Within r²SCAN, CuGe2Sc [Cmcm] is found to have a 3d orbital population per Sc atom (occupied states) of 1.9, a band center ε_3d − E_F of occupied Sc states of -2.20 eV, a 3d orbital population per Cu atom (occupied states) of 9.7, a band center ε_3d − E_F of occupied Cu states of -4.21 eV, a 4s orbital population per Ge atom (occupied states) of 1.4 and a band center ε_4s − E_F of occupied Ge states of -9.27 eV.

S4ScTi2 [C2/m] was studied in r²SCAN, where its 3d orbital population per Sc atom (occupied states) equals 1.7, its 3d orbital population per Ti atom (occupied states) equals 2.8, its band center ε_3d − E_F of occupied Ti states equals -2.79 eV, its 3p orbital population per S atom (occupied states) equals 4.7 and its band center ε_3p − E_F of occupied S states equals -4.33 eV.